crystal & space group & system & theory & remark & result \\
\hline
yttrium molybdenum oxide (Y$_2$Mo$_4$O$_{15}$) & P2$_1$/c & yttrium-site radium & r2SCAN, against HSE06's band edges & - & defect donor level below the conduction band edge 3.63 eV; E$_A$ − E$_V$ 1.22 eV; depth of the deepest CTL from the closest band edge 1.22 eV \\
Ca2Ta2O7 & Fd-3m & interstitial H & r2SCAN, against HSE06's band edges & - & defect donor level below the conduction band edge 0.66 eV; E$_A$ − E$_V$ 3.10 eV; depth of the deepest CTL from the closest band edge 0.66 eV; H⁺ interstitial formation energy at the top of the valence band (chemical potential from H$_2$ gas) -1.76 eV \\
scandium gallium nitride (ScGa$_7$N$_8$) & Cm & magnesium interstitial & a hydrogen-like model (on r2SCAN's band mass) & a hydrogen-like estimate & defect donor level below the conduction band edge 0.03 eV; depth of the deepest CTL from the closest band edge 0.11 eV \\
Ag2CdSiTeS3 & Cm & Pd on Ag's site & r2SCAN, against HSE06's band edges & - & defect donor level below the conduction band edge 1.18 eV; depth of the deepest CTL from the closest band edge 0.45 eV; dopant acceptor level above the VBM 1.05 eV \\
C$_5$H$_4$O$_2$N$_4$ & P$\bar{1}$ & nitrogen-site iron & r2SCAN+rVV10, against HSE06's band edges & - & defect donor level below the conduction band edge 2.62 eV; E$_A$ − E$_V$ 2.85 eV; depth of the deepest CTL from the closest band edge 0.53 eV \\
WTeSe & P6$_3$mc & hydrogen interstitial & r2SCAN+rVV10, against HSE06's band edges & - & defect donor level below the conduction band edge 0.24 eV; E$_A$ − E$_V$ 1.25 eV; depth of the deepest CTL from the closest band edge 0.24 eV; H⁺ interstitial formation energy at the valence band edge 0.70 eV \\
MoAs2Te2 & P3m1 & interstitial H & r2SCAN+rVV10, against HSE06's band edges & - & defect donor level below the conduction band edge 0.25 eV; E$_A$ − E$_V$ 0.73 eV; depth of the deepest CTL from the closest band edge 0.25 eV; H⁺ interstitial formation energy at the valence band edge 0.82 eV \\
rhombohedral KNbO$_3$ & R3m & niobium-site zirconium & r2SCAN, against HSE06's band edges & - & defect donor level below the conduction band edge 3.15 eV; E$_A$ − E$_V$ 0.53 eV; depth of the deepest CTL from the closest band edge 0.53 eV \\
ZnCN$_2$ & I$\bar{4}$2d & copper interstitial & r2SCAN, against HSE06's band edges & - & defect donor level below the conduction band edge 1.51 eV; E$_A$ − E$_V$ 3.39 eV; depth of the deepest CTL from the closest band edge 1.51 eV \\
magnesium zinc telluride (Mg$_3$ZnTe$_4$) & P$\bar{4}$3m & tellurium-site bismuth & r2SCAN+rVV10, against HSE06's band edges & - & defect donor level below the conduction band edge 2.22 eV; E$_A$ − E$_V$ 1.25 eV; depth of the deepest CTL from the closest band edge 1.25 eV \\
tri-alpha-PbO2-type ZnTa$_2$O$_6$ & - & fluorine interstitial & r2SCAN, against HSE06's band edges & - & defect donor level below the conduction band edge 2.67 eV; depth of the deepest CTL from the closest band edge 1.98 eV; E$_A$ − E$_V$ 1.98 eV \\
GaTeCl & Pnma & chlorine-site sulfur & r2SCAN+rVV10, against HSE06's band edges & - & defect donor level below the conduction band edge 2.30 eV; dopant acceptor level above the VBM 1.22 eV; depth of the deepest CTL from the closest band edge 1.22 eV \\
tantalum vanadium oxide (Ta$_9$VO$_{25}$) & I$\bar{4}$ & vanadium-site tin & r2SCAN, against HSE06's band edges & - & defect donor level below the conduction band edge 2.97 eV; E$_A$ − E$_V$ 1.08 eV; depth of the deepest CTL from the closest band edge 1.08 eV \\
ZnSiN2 & I-42d & interstitial Cl & r2SCAN, against HSE06's band edges & - & defect donor level below the conduction band edge 1.36 eV; E$_A$ − E$_V$ 3.23 eV; depth of the deepest CTL from the closest band edge 1.36 eV \\
bismuth tin oxide (Bi$_{12}$SnO$_{20}$) & I23 & bismuth-site lead & r2SCAN, against HSE06's band edges & - & defect donor level below the conduction band edge 2.50 eV; E$_A$ − E$_V$ 1.01 eV; depth of the deepest CTL from the closest band edge 1.01 eV \\
Ag$_2$In$_2$Se$_3$S & C2 & sodium interstitial & a hydrogen-like model (on r2SCAN+rVV10's band mass) & a hydrogen-like estimate & defect donor level below the conduction band edge 0.01 eV; depth of the deepest CTL from the closest band edge 0.01 eV \\
Bi$_4$SiSe$_7$ & P$\bar{3}$m1 & zinc interstitial & a hydrogen-like model (on r2SCAN+rVV10's band mass) & a hydrogen-like estimate & defect donor level below the conduction band edge 0.00 eV; depth of the deepest CTL from the closest band edge 0.00 eV \\
SO2F2 & P41212 & P on S's site & r2SCAN+rVV10, against HSE06's band edges & - & defect donor level below the conduction band edge 8.09 eV; E$_A$ − E$_V$ 3.63 eV; depth of the deepest CTL from the closest band edge 3.63 eV; defect luminescence band maximum 3.59 eV; classical capture barrier 2.90 eV \\
Sr$_4$As$_2$O & I4/mmm & hydrogen interstitial & r2SCAN, against HSE06's band edges & - & defect donor level below the conduction band edge 0.93 eV; E$_A$ − E$_V$ 0.92 eV; depth of the deepest CTL from the closest band edge 0.92 eV; H⁺ interstitial formation energy at the valence band edge 0.33 eV \\
SnGe2O6 & C2/c & Sn on Ge's site & r2SCAN, against HSE06's band edges & - & defect donor level below the conduction band edge 3.36 eV; depth of the deepest CTL from the closest band edge 0.86 eV \\
CdZnGe$_2$P$_4$ & I$\bar{4}$ & fluorine interstitial & r2SCAN, against HSE06's band edges & - & defect donor level below the conduction band edge 1.12 eV; E$_A$ − E$_V$ 0.72 eV; depth of the deepest CTL from the closest band edge 0.72 eV \\
calcium magnesium oxide (Ca$_2$MgO$_3$) & P$\bar{3}$m1 & beryllium interstitial & a hydrogen-like model (on r2SCAN's band mass) & a hydrogen-like estimate & defect donor level below the conduction band edge 0.05 eV; depth of the deepest CTL from the closest band edge 0.20 eV \\
copper mercury tin sulfide (Cu$_2$HgSnS$_4$) & I$\bar{4}$2m & hydrogen interstitial & a hydrogen-like model (on r2SCAN's band mass) & a hydrogen-like estimate & defect donor level below the conduction band edge 0.00 eV; depth of the deepest CTL from the closest band edge 0.00 eV \\
ScSCl & Pmmn & Mg on Sc's site & r2SCAN+rVV10, against HSE06's band edges & - & defect donor level below the conduction band edge 2.46 eV; dopant acceptor level above the VBM 0.61 eV; depth of the deepest CTL from the closest band edge 0.61 eV \\
tetragonal Zn$_2$TiO$_4$ & - & antisite oxygen on the zinc sublattice & r2SCAN, against HSE06's band edges & - & defect donor level below the conduction band edge 2.91 eV; depth of the deepest CTL from the closest band edge 1.25 eV \\
BeCdGe$_2$As$_4$ & I$\bar{4}$ & native arsenic interstitial & r2SCAN, against HSE06's band edges & - & defect donor level below the conduction band edge 0.17 eV; E$_A$ − E$_V$ 0.85 eV; depth of the deepest CTL from the closest band edge 0.17 eV \\